LaZnPO (P4/nmm)
functional: r²SCAN+rVV10
density: 5.84 g/cm³
energy above competing phases: -114 meV/atom
cohesive energy: 5.18 eV/atom

Cu2MnSn (Fm-3m), (110) surface, ending in Cu2MnSn over Cu2MnSn
functional: r²SCAN
moment within spheres of topmost atoms (Mn): 4.18 μB

LaMgAuGa2 (Imm2)
functional: r²SCAN
mean Bader basin volume (La): 23.5 Å³
mean Bader basin volume (Mg): 6.5 Å³
mean Bader basin volume (Au): 31.0 Å³
mean Bader basin volume (Ga): 23.2 Å³

tetragonal Y2RuPd (P4/mmm, no. 123)
functional: r²SCAN
field gradient Vzz (Pd): 4.28 ×10²¹ V/m²
field gradient's asymmetry (Pd): 0.00
quadrupole coupling size (Pd): 68.3 MHz
highest NQR line (Pd): 20.5 MHz

orthorhombic BaSbO2I (Cmcm, no. 63)
functional: r²SCAN+rVV10
field gradient Vzz (Ba): -3.56 ×10²¹ V/m²
field gradient's asymmetry (Ba): 0.33
quadrupole coupling size (Ba): 20.3 MHz
highest NQR line (Ba): 10.3 MHz
field gradient Vzz (Sb): -26.1 ×10²¹ V/m²
field gradient's asymmetry (Sb): 0.31

orthorhombic ScInAl2N4 (Cmmm, no. 65), external pressure of 3 GPa
functional: HSE
longest distance from Al to its first shell of neighbours: 2.169 Å
change in volume: -1.260 %

SrAs2 (Pnma)
functional: r²SCAN+rVV10
resistivity times mean free path along worst axis: 579 ×10⁻¹⁶ Ω m²

monoclinic LaAgSe2 (Pm, no. 6)
functional: HSE
calculated least direct gap: 1.35 eV
calculated band gap with spin-orbit coupling: 0.58 eV